DFT results

At the r2SCAN+rVV10 level, ordered NbTe1.5S0.5 in P3m1, trigonal shows a magnetic moment at the S site of 0.04 μB.
According to r2SCAN+rVV10, C16H12CdCl2N4O2 in C2/c, monoclinic has a bulk/shear modulus ratio of 2.04, a vl of 3.49 km/s, a sound velocity vT (shear mode) of 1.90 km/s, a vm of 2.12 km/s, a Debye temp. of 287 K and a glass limit of κ_lat of 0.84 W m-1 K-1.
According to r2SCAN+D4, Li14Pt5B10C10 in P3m1, trigonal has a density of 6.17 g/cm^3, a formation energy ΔEcp relative to the most competing phases of 32 meV/atom and a DOS at the Fermi level of 0.12 per eV per atom.
According to HSE06 hybrid DFT, Rb2RhAgH6 in P-3m1, trigonal has a calculated minimum direct band gap of 3.37 eV and a bandgap calculated with spin–orbit coupling (SOC) of 3.35 eV.